Simulation summary

r2SCAN run on MnCo2Zn2 in R-3m finished: Mn-3d N(EF) per eV per Mn atom = 0.33, Co-3d N(EF) per eV per Co atom = 0.69, Zn-3d N(EF) per eV per Zn atom = 0.017
r2SCAN run on AgPdMg2 in No. 225 finished: Pd-4d N(EF) per eV per Pd atom = 0.15, Ag-4d N(EF) per eV per Ag atom = 0.032
r2SCAN run on SnGa4Pt3La2 in No. 115 finished: Sn-5p N(EF) per eV per Sn atom = 0.24
r2SCAN run on Ta5Nb4V in P4/mmm finished: Ta-5d N(EF) per eV per Ta atom = 0.99, Nb-4d N(EF) per eV per Nb atom = 1.11, V-3d N(EF) per eV per V atom = 0.99
r2SCAN run on Ni5Pt7 in C2 finished: Ni-3d N(EF) per eV per Ni atom = 1.25, Pt-5d N(EF) per eV per Pt atom = 0.78
r2SCAN run on Ga4PdIrSr2 in No. 38 finished: Sr-4d N(EF) per eV per Sr atom = 0.40, Ir-5d N(EF) per eV per Ir atom = 0.56, Pd-4d N(EF) per eV per Pd atom = 0.16, Ga-4s N(EF) per eV per Ga atom = 0.052, Ga-4p N(EF) per eV per Ga atom = 0.44
r2SCAN run on Zn6AgCo in No. 123 finished: Co-3d N(EF) per eV per Co atom = 0.43, Ag-4d N(EF) per eV per Ag atom = 0.020, Zn-3d N(EF) per eV per Zn atom = 0.004
r2SCAN run on RhNiSc3 in No. 11 finished: Sc-3d N(EF) per eV per Sc atom = 0.69, Ni-3d N(EF) per eV per Ni atom = 0.24, Rh-4d N(EF) per eV per Rh atom = 0.18